Calculated properties

r2SCAN+rVV10 predicts that La4GaPS2 in P2/m has a CIELAB lightness of 59, a CIE a* of 3, a CIELAB b* of -1 and a C* of 3.
r²SCAN predicts that La$_5$RuIn in P4/mmm, No. 123 has a CIELAB lightness of 80, a CIE a* of 1, a CIELAB b* of 1 and a C* of 2.